DFT results

| compound | symmetry | case | theory | result |
|---|---|---|---|---|
| CoAlB | Cmcm, #63 | - | r2SCAN | ΔH_f -0.17 eV per atom |
| PtCu₂Be₈Zn | R3m, #160 | (10-11) surface | r2SCAN | surface energy 2.15 J m-2 |
| AgVP₂S₆ | P2/c, #13 | neutral S vacancy (Vac(S)), site 4g at 0.28 0.1 0.99, S-rich | r2SCAN+rVV10 | defect formation energy (no ionic relaxation) 1.16 eV; net magnetic moment change Δμ 0.0 μB |
| Mg₃Rh₄B₂ | P2/m, #10 | - | r2SCAN | resistivity–mean free path product along the worst axis 21.3 ×10⁻¹⁶ Ω m² |
| YRu₃P₄ | P-1, #2 | - | r2SCAN+rVV10 | cell volume per atom 15.6 Å³/atom |
| Ca₂Ti₇O₁₆ | R-3, #148 | free holes | r2SCAN+SOC | thermopower S with 1e+18 carriers/cm³ at room temperature 670 μV K⁻¹; thermopower S with 1e+19 carriers/cm³ at room temperature 471 μV K⁻¹; thermopower S with 1e+20 carriers/cm³ at room temperature 276 μV K⁻¹; thermopower S with 1e+21 carriers/cm³ at room temperature 109 μV K⁻¹ |
| Cu₂HgTiTe₄ | I-42m, #121 | - | BEEF-vdW | cell volume per atom 30.6 Å³/atom |
| Ta₄GeC₂Sb | P-6m2, #187 | - | r2SCAN | real permittivity ε′ at 633 nm -2.2; imaginary part of the dielectric function at 633 nm 22 |